Calculated properties

| crystal | symmetry | theory | result |
|---|---|---|---|
| K2SiTe3 | P-1, no. 2 | r²SCAN | conventional cell volume (12 atoms) 463.8 Å³ |
| Sr2SeH2 | I4/mmm, no. 139 | PET-OMAD-S (machine-learned potential) | volume of the unit cell 194.4 Å³; number of atoms in the cell 10; volume per atom 19.44 Å³ |
| RuO2 | C2/m, no. 12 | GGA-PBEsol | conventional cell volume (18 atoms) 197.9 Å³ |
| Na2ZrMoO6 | R3 | GGA-PBEsol | unit cell volume (hexagonal axes, 30 atoms) 363.0 Å³; volume per atom 12.10 Å³ |
| TaNbN2Br2 | P3m1, no. 156 | PBE+D3(BJ) | unit cell volume (12 atoms) 206.1 Å³ |
| La2SbS | C2/m, no. 12 | HSE | unit-cell volume (8 atoms) 243.0 Å³ |
| CaRhFeP2 | F222 | MS1 | volume of the unit cell 298.0 Å³; number of atoms in the cell 20 |
| NaAuRe2O8 | I-4, no. 82 | SevenNet-0 (machine-learned potential) | unit-cell volume (Z = 2) 354.3 Å³ |
| AgInRuH6 | P312, no. 149 | HSE | unit cell volume 91.65 Å³; number of atoms in the cell 9 |
| HoSeF | Pnma | rev-vdW-DF2 | volume of the conventional unit cell (Z = 4) 253.1 Å³ |
| 1T-TiTe2 | P-3m1 | DFT-LDA | cell volume V 75.64 Å³; number of formula units Z 1 |
| zinc-blende BP | F-43m, no. 216 | GGA-PBEsol | unit cell volume (8 atoms) 92.41 Å³; volume per atom 11.55 Å³ |
| HfPdSi | Pnma, no. 62 | PET-MAD-S 1.6 (machine-learned potential) | conventional cell volume 192.3 Å³; number of atoms in the cell 12; volume per atom 16.02 Å³ |
| BaNiGa2 | R-3m, no. 166 | r²SCAN+SOC | unit cell volume (hexagonal axes, 12 atoms) 271.6 Å³ |
| Cs2Te | Pnma, no. 62 | PET-MAD-S 1.6 (machine-learned potential) | unit-cell volume (12 atoms) 630.5 Å³; volume per atom 52.54 Å³ |
| Sc4Al3Si | Pmm2, no. 25 | r²SCAN | volume of the unit cell 163.4 Å³; number of atoms in the cell 8 |
| Nb3MoCN2 | Immm, no. 71 | HSE | cell volume 161.7 Å³; number of atoms in the cell 14 |
| K2HfSe3 | Cmcm | GGA-PBE | volume of the unit cell (24 atoms) 796.8 Å³ |
| Pd2Ni2GeSi | P4mm, no. 99 | HSE | volume of the conventional unit cell 77.54 Å³; number of formula units Z 1; volume per atom 12.92 Å³ |
| Ca3Mg | P-6m2, no. 187 | DFT-LDA | conventional cell volume (Z = 1) 137.7 Å³ |
| ordered SrGa2.5Al1.5 | P-4m2, no. 115 | r²SCAN | conventional cell volume 214.2 Å³; number of atoms in the cell 10; volume per atom 21.42 Å³ |
| In2GaAlN4 | I-42m | GFN1-xTB (tight binding) | conventional cell volume 235.0 Å³; number of formula units Z 2; volume per atom 14.69 Å³ |
| Hf2Si6C7Ge | R3m, no. 160 | PET-OMAD-S (machine-learned potential) | cell volume (hexagonal axes) 608.9 Å³; number of atoms in the cell 48; volume per atom 12.69 Å³ |
| Ni2TiAl | Fm-3m | revPBE | unit cell volume 209.0 Å³; number of formula units Z 4 |